When a (100)-oriented film of Zr$_2$AlSi$_2$ (around 8 Å in thickness, indices relative to the ordered structure's axes, outermost Al exchanged for Ga) is calculated with N12-SX, the work function Φ is 4.0 eV.
We ran r2SCAN on the (210) surface of Sc2MnRh5B2 (space group P4/mbm) (ending in ScMnRh (out of Sc2MnRh3) over Sc) and found that its work function Φ is 3.9 eV.
We ran r2SCAN on the (001) surface of SrMnRuAs2 (space group I-4m2) (ending in half a plane of Sr over As) and found that its work function Φ is 1.6 eV.
We ran r2SCAN on a (110) slab of Pt$_3$Si (space group I4/mcm, tetragonal) and found that its work function Φ is 5.2 eV.
When the (110) surface of CuAuSn (space group I4/mmm) (ending in Cu over AuSn) is calculated with r2SCAN, the work function Φ is 4.4 eV.
We ran HSE12s on a (100) slab of WMo (space group P4/nmm, tetragonal) (film thickness 4.4 Å) and found that its work function Φ is 4.6 eV.
We ran rev-vdW-DF2 on a (111) slab of MoZn$_3$ (space group Pm$\bar{3}$m, cubic) (film thickness 4.4 Å) and found that its work function Φ is 4.6 eV.
When HoPd2Si(211) surface (space group Pnma) is calculated with r2SCAN, the work function Φ is 4.1 eV.